First-principles data

Calculations on barium copper aluminum sulfide (BaCu₂AlS₄) (I4̄2m) with PET-OMAD-S (machine-learned potential) (remark: without LO-TO splitting) yield a top optical phonon of 445 cm⁻¹.
With HSE, we obtain for intermetallic WMnNiAl (F4̄3m) (shear strain of +1.5% between the [001] and [110] directions) (remark: without LO-TO splitting) a top optical phonon of 342 cm⁻¹.
Calculations on Zr₃VSb₂As₂ (P6̄m2) with SevenNet-0 (machine-learned potential) (remark: without LO-TO splitting) yield a top optical phonon of 205 cm⁻¹.
With r²SCAN, we obtain for CdIn4P4Se (R3m) (remark: without LO-TO splitting) a top optical phonon of 327 cm⁻¹.
With GGA-PBEsol, we obtain for intermetallic Hf₄Ni₃ (P6/mmm) (remark: without LO-TO splitting) a top optical phonon of 271 cm⁻¹.
With PBEsol+U, we obtain for CuSiO₃ (Pmma) (remark: without LO-TO splitting) a top optical phonon of 1062 cm⁻¹.
With r2SCAN+rVV10, we obtain for barium yttrium gallium sulfide (Ba₂YGaS₅) (Cmc2₁) (remark: without LO-TO splitting) a top optical phonon of 392 cm⁻¹.
Calculations on calcium indium lead bromide (CaIn₂PbBr₆) (R3) (+3% [0001] uniaxial strain) with GGA-PBEsol (remark: without LO-TO splitting) yield a top optical phonon of 177 cm⁻¹.